Crystal  Space group  Case  Functional  Remark  Result
monoclinic ZrO2  P21/c  Ge on Zr's site next to Sr on Zr's site  r²SCAN  the host may rearrange around Ge_Zr–Sr_Zr(0)  (0/2-) defect level above the top of the valence band 0.80 eV
2H-molybdenum(IV) sulfide  No. 194  V$_\text{S}$–Se$_\text{S}$  HSE06  Se_S–v_S(-1) has its parts in two layers; at or just beyond a band edge in HSE06  (-/2-) defect level above the top of the valence band 1.47 eV; (-/2-) defect level below the bottom of the conduction band -0.03 eV